Simulation summary

| Formula | Symmetry | Method | Remark | Result |
|---|---|---|---|---|
| Cu1 Ge1 In1 Se4 | I-4 | HSE06 with spin–orbit coupling | - | undoped electrical conductivity over relaxation time along the a axis at 900 K 0.00020 ×10¹⁸ per Ω m s; σ_c/τ (undoped, 900 K) 0.00012 ×10¹⁸ per Ω m s |
| Sb1 Te1 | P-3m1 | r2SCAN with spin–orbit coupling | The undoped crystal's own electrons and holes change the coefficient by 10 μV/K or more up to 10¹⁹ per cm³ at 300 K, up to 10²⁰ at 600 K and up to 10²⁰ at 900 K, and the second set's often at heavier doping and lower temperature too. Those values hang on the overlap, and on giving electrons and holes the same relaxation time. r2SCAN can close a real gap. HSE06 gives these bands no gap | undoped electrical conductivity over relaxation time along the a axis at room temperature 7.8 ×10¹⁸ per Ω m s; undoped electrical conductivity over relaxation time along the a axis at 600 K 9.7 ×10¹⁸ per Ω m s; undoped electrical conductivity over relaxation time along the a axis at 900 K 13 ×10¹⁸ per Ω m s |
| Au1 Cs3 Ge4 | Pmmn | r2SCAN with spin–orbit coupling | The undoped crystal's own electrons and holes change the coefficient by 10 μV/K or more up to 10¹⁸ per cm³ at 900 K, and the second set's often at heavier doping and lower temperature too. Those values hang on the gap, and on giving electrons and holes the same relaxation time. r2SCAN usually makes a gap too narrow. HSE06 gives these bands a gap of 1.24 eV | undoped electrical conductivity over relaxation time along the a axis at 600 K 0.00045 ×10¹⁸ per Ω m s; undoped electrical conductivity over relaxation time along the a axis at 900 K 0.016 ×10¹⁸ per Ω m s; undoped electrical conductivity over relaxation time along the b axis at 600 K 0.00019 ×10¹⁸ per Ω m s; undoped electrical conductivity over relaxation time along the b axis at 900 K 0.0068 ×10¹⁸ per Ω m s; σ_c/τ (undoped, 600 K) 0.0022 ×10¹⁸ per Ω m s; σ_c/τ (undoped, 900 K) 0.096 ×10¹⁸ per Ω m s |
| Pb1 Sn3 Te4 | Cmmm | r2SCAN with spin–orbit coupling | The undoped crystal's own electrons and holes change the coefficient by 10 μV/K or more up to 10¹⁸ per cm³ at 300 K, up to 10¹⁹ at 600 K and up to 10²⁰ at 900 K, and the second set's often at heavier doping and lower temperature too. Those values hang on the gap, and on giving electrons and holes the same relaxation time. r2SCAN usually makes a gap too narrow. HSE06 gives these bands a gap of 0.05 eV | σ_c/τ (undoped, 600 K) 3.3 ×10¹⁸ per Ω m s; σ_c/τ (undoped, 900 K) 7.6 ×10¹⁸ per Ω m s |